[r2SCAN] Nb2Mo2C3 (space group C2/m), dilute Sc solute: heat of solution of Sc = -2.03 eV, heat of solution of Sc at saturation = -0.36 eV, change of volume by one atom of Sc = 0.4 Å³